First-principles data

Q: What does DFT-PBEsol give for CrO8RbSe2 in P-3 (using the RbCrS2O8 cell parameters)?
A: The maximum site-projected spin moment is 2.707 μB.

Task: estimate the HSE03 result for HfMoSe3Te in Pm.
Answer: maximum site-projected spin moment 1.962 μB